## monoclinic GeN4SnZn2 (Pc, No. 7)
r2SCAN+rVV10 results
cell volume (16 atoms): 197.1 Å³

## tetragonal C2CuK (P4/mmm, No. 123)
DFT (PBEsol) results
cell volume: 87.65 Å³
number of formula units Z: 1
volume per atom: 21.91 Å³

## triclinic As2BaCu2O8 (P-1, No. 2)
r2SCAN+U results
cell volume (13 atoms): 192.5 Å³
volume per atom: 14.81 Å³

## monoclinic Bi2Ni3Te2 (C2/m, No. 12)
r2SCAN+rVV10 results
cell volume (28 atoms): 616.6 Å³

## tetragonal Fe5S4 (I4/m, No. 87)
PET-OMat-S (machine-learned potential) results
cell volume: 236.4 Å³
number of formula units Z: 2
volume per atom: 13.13 Å³

## BaGeO3 (R-3)
vdW-DF3-opt2 results
cell volume (hexagonal axes, 30 atoms): 425.1 Å³

## monoclinic NbO8ScTaY (P2, No. 3)
DFT (r2SCAN) results
cell volume (Z = 1): 146.0 Å³
volume per atom: 12.16 Å³

## hexagonal HfN2Ti (P-6m2, No. 187)
DFT (PBEsol) results
cell volume: 41.45 Å³
number of formula units Z: 1
volume per atom: 10.36 Å³

## zircon O4ScV
HISS results
cell volume: 276.8 Å³
number of atoms in the cell: 24

## orthorhombic Ag2O4Te (Fddd, No. 70)
DFT (r2SCAN) results
remark: doubtful: it relaxed to a cell whose proportions differ from the given one's by over 8%
cell volume (56 atoms): 861.2 Å³

## Ca2TiSnO6 (Pmm2)
DFT (PBE) results
cell volume: 130.7 Å³
number of atoms in the cell: 10

## orthorhombic N2O6Sr (Fdd2, No. 43)
DFT (r2SCAN) results
cell volume: 964.8 Å³
number of formula units Z: 8

## rhombohedral Cl6CsSb (R-3, No. 148)
PET-OMat-S (machine-learned potential) results
cell volume (hexagonal axes): 832.5 Å³
number of formula units Z: 3

## monoclinic ClI (P2_1/c, No. 14)
MS2 results
remark: it relaxed far from the starting structure
cell volume (Z = 8): 635.2 Å³

## monoclinic B3Cd4GdO10 (Cm, No. 8)
DFT (PBEsol) results
cell volume: 428.4 Å³
number of atoms in the cell: 36

## smithsonite (ZnCO3) (R-3c)
MACE-MPA-0 (machine-learned potential) results
cell volume (hexagonal axes, Z = 6): 296.2 Å³